Calculated properties

| formula | symmetry | case | functional | result |
|---|---|---|---|---|
| Au<sub>3</sub>LiZn<sub>2</sub> | #123 | - | mBEEF | calculated bandgap energy 0.00 eV |
| CaAlSn | #194 | - | DFT-r2SCAN | Im ε<sub>inter</sub> at ħω = 3 eV 24; Im ε<sub>inter</sub> at ħω = 5 eV 5.5 |
| SrIrAl9 | P63/mmc | - | DFT-r2SCAN | resistivity × MFP, worst axis 21.9 ×10⁻¹⁶ Ω m² |
| potassium metathioborate | #167 | free carriers (electrons) | HSE06 with spin–orbit coupling | absolute Seebeck coefficient S(T = 900 K) at doping level N = 1e+18 cm⁻³ -777 μV K⁻¹; absolute Seebeck coefficient S(T = 900 K) at doping level N = 1e+19 cm⁻³ -578 μV K⁻¹; absolute Seebeck coefficient S(T = 900 K) at doping level N = 1e+20 cm⁻³ -380 μV K⁻¹; absolute Seebeck coefficient S(T = 900 K) at doping level N = 1e+21 cm⁻³ -176 μV K⁻¹ |